Simulation summary

| formula | space group | theory | magnitude of the Ta quadrupole coupling constant [MHz] | highest nuclear quadrupole resonance frequency of tantalum [MHz] | V_zz(Mn) [×10²¹ V/m²] | asymmetry parameter η of the Mn EFG tensor | magnitude of the Mn quadrupole coupling constant [MHz] | highest nuclear quadrupole resonance frequency of manganese [MHz] |
|---|---|---|---|---|---|---|---|---|
| tetragonal FeMnTaTi | P4mm, No. 99 | r2SCAN meta-GGA | 225 | 48.1 | 1.14 | 0.00 | 9.13 | 2.74 |